Fm-3m Rh(100)/Fm-3m SrO(100) by r2SCAN+rVV10 → closest atomic contact across the interface 2.27 Å, dipole potential step across the interface 3.53 eV
C2/m Ta<sub>2</sub>Te<sub>3</sub>(20-1)/R3m Sb<sub>2</sub>TeSe<sub>2</sub>(0001) by r2SCAN+rVV10 → closest atomic contact across the interface 3.51 Å
P6<sub>4</sub>22 TaSi<sub>2</sub>(10-10)/P-3m1 ZrSe<sub>2</sub>(0001) by r2SCAN+rVV10 → closest atomic contact across the interface 2.60 Å, dipole potential step across the interface -1.41 eV
P4/mbm Nb<sub>3</sub>Si<sub>2</sub>(110)/Pnma Sb<sub>2</sub>S<sub>3</sub>(100) by r2SCAN+rVV10 → closest atomic contact across the interface 2.10 Å, dipole potential step across the interface -0.12 eV
I4/mmm Ba<sub>2</sub>ZrO<sub>4</sub>(001)/Fd-3m Ge(100) by r2SCAN+rVV10 → closest atomic contact across the interface 2.01 Å, dipole potential step across the interface -4.18 eV
Pmmn Ag<sub>3</sub>Sn(100)/P2<sub>1</sub>/c Sr<sub>2</sub>B<sub>2</sub>O<sub>5</sub>(100) by r2SCAN+rVV10 → closest atomic contact across the interface 2.36 Å, dipole potential step across the interface 2.11 eV
Fm-3m YB12(111) on C2/c ZnSiO3(100) by r2SCAN+rVV10 → closest atomic contact across the interface 1.43 Å
Fm-3m Au(100) on R-3m CuFeO2(01-12) by r2SCAN+rVV10 → closest atomic contact across the interface 2.67 Å, dipole potential step across the interface 0.231 eV